beta-Cl2Mg, electrons as charge carriers by r2SCAN + SOC => thermopower at 600 K for a doping level of 1e+18 cm⁻³ -461 μV/K, thermopower at 600 K for a doping level of 1e+19 cm⁻³ -266 μV/K, thermopower at 600 K for a doping level of 1e+20 cm⁻³ -102 μV/K
Hf3O8Si (P-43m, #215), mobile holes (h⁺) by r2SCAN + SOC (remark: The holes are so heavy that they may hop rather than move in bands, which the calculation assumes) => thermopower at 600 K for a doping level of 1e+18 cm⁻³ 900 μV/K, thermopower at 600 K for a doping level of 1e+19 cm⁻³ 702 μV/K, thermopower at 600 K for a doping level of 1e+20 cm⁻³ 503 μV/K, thermopower at 600 K for a doping level of 1e+21 cm⁻³ 304 μV/K
As2O6Sr (P6_3/mcm, #193), mobile holes (h⁺) by r2SCAN + SOC (remark: The holes are so heavy that they may hop rather than move in bands, which the calculation assumes) => thermopower at 600 K for a doping level of 1e+18 cm⁻³ 878 μV/K, thermopower at 600 K for a doping level of 1e+19 cm⁻³ 680 μV/K, thermopower at 600 K for a doping level of 1e+20 cm⁻³ 482 μV/K, thermopower at 600 K for a doping level of 1e+21 cm⁻³ 284 μV/K
barium gallium oxide BaGa2O4 (Cmc2_1, #36), mobile holes (h⁺) by HSE06 + SOC (remark: The holes are so heavy that they may hop rather than move in bands, which the calculation assumes) => thermopower at 600 K for a doping level of 1e+18 cm⁻³ 838 μV/K, thermopower at 600 K for a doping level of 1e+19 cm⁻³ 639 μV/K, thermopower at 600 K for a doping level of 1e+20 cm⁻³ 441 μV/K, thermopower at 600 K for a doping level of 1e+21 cm⁻³ 242 μV/K